Computed values

- CaZrGeO5 (P-1): r2SCAN meta-GGA (remark: without LO-TO splitting) highest optical phonon frequency at Γ 858 cm⁻¹
- MgCdSi2P4 (I-4), -2.4% biaxial strain in the (001) plane: DFT (PBEsol) (remark: without LO-TO splitting) highest optical phonon frequency at Γ 485 cm⁻¹